DFT results

Compound; System; Method; Remark; Result
amorphous Si3N4; Se dopant on a Si site, site-averaged; hybrid DFT (HSE06); "this method failed its lab check in oxides; a learned potential made the glass; only 1 of 6 sites gave a value"; effective correlation energy U (charge 0) 2.44 eV
amorphous Al2O3; Mo dopant on an Al site, site-averaged; hybrid DFT (HSE06); "this method failed its lab check; a learned potential made the glass"; "effective correlation energy U (charge +2) 1.42 eV; effective correlation energy U (charge +1) 0.93 eV; effective correlation energy U (charge 0) 1.68 eV"
amorphous AlN; holes trapped by the film itself, site-averaged; hybrid DFT (HSE06); "this method failed its lab check in oxides; a learned potential made the glass"; effective correlation energy U (charge +1) 0.08 eV
amorphous Al2HfO5; H dopant on an O site, site-averaged; hybrid DFT (HSE06); "this method failed its lab check; a learned potential made the glass; only 3 of 6 sites gave a value"; effective correlation energy U (charge 0) -0.32 eV